First-principles data

Crystal, Theory, Remark, Schottky barrier height for electrons [eV], Schottky barrier height for holes [eV], experiment
film of Hf₂Si(001) on CaO(100), r2SCAN+rVV10 with HSE06 band edges, this method failed a lab check: a barrier's change between two metals on one substrate, 0.534, 4.78, -
Cu/CdS(101̄0) interface, r2SCAN with HSE06 band edges, this method failed a lab check: a barrier's change between two contacts on one III–V crystal; this method failed a lab check: a barrier's change between two nitrides or other such compounds on Si or Ge, 0.19, 1.97, "Cu on CdS: Schottky barrier for electrons = 0.5 eV (300 K, n-type, highest reported value)"
film of RhTe(101̄0) on cubic CdS(110), r2SCAN+rVV10 with HSE06 band edges, this method failed a lab check: a barrier's change between two metals on one substrate, 0.27, 1.84, -
CaSi2 on AlGaN2(000-1), r2SCAN with HSE06 band edges, this method failed its lab check, 1.92, 2.26, -